Computed values

BeCTi in No. 194 / r²SCAN / magnetic moment: 0.00 μB per formula unit
Ba2O6PuTa in No. 12 / r²SCAN+U / magnetic moment: 0.00 μB per formula unit
Co2Li3O5 in No. 2 / r²SCAN+U / magnetic moment: 0.00 μB per formula unit
Mn5O8 in No. 12 / r²SCAN+U+rVV10 / magnetic moment: 0.00 μB per formula unit
Ag18AuHg3In6 in No. 176 / r²SCAN / magnetic moment: 0.00 μB per formula unit
CoWN2 in P63mc / LDA (remark: not the ground state) / magnetic moment: 0.83 μB per formula unit
LuRu4Sn2Ta in No. 123 / r²SCAN / magnetic moment: 0.00 μB per formula unit
Cr2Si in No. 140 / r²SCAN (remark: the magnetic order is undecided) / magnetic moment: 0.60 μB per formula unit